HO$_2$V (#31) | r2SCAN+D4 | unit cell volume: 64.40 Å³ | number of formula units Z: 2
L21 FeRu$_2$Si | DFT-r2SCAN | unit cell volume (16 atoms): 203.1 Å³
MgO | revTPSS | unit cell volume (8 atoms): 75.53 Å³
ordered Ba$_3$Si$_{0.5}$Ge$_{0.5}$O$_5$ (#121) | DFT-PBEsol | unit cell volume (36 atoms): 607.7 Å³
S$_2$Sn$_3$Te$_2$ (#12) | r2SCAN+rVV10 | unit cell volume (Z = 2): 402.1 Å³
K$_3$Mn$_2$O$_8$ (#166) | r2SCAN+U | unit cell volume (hexagonal axes, Z = 3): 600.6 Å³ | volume per atom: 15.40 Å³
Sc2FeAlSi (Pmc21) | DFT-r2SCAN | unit cell volume (10 atoms): 171.7 Å³
LiUO$_2$(AsO$_4$)·4H$_2$O (#85) | r2SCAN+rVV10 | unit cell volume (42 atoms): 442.7 Å³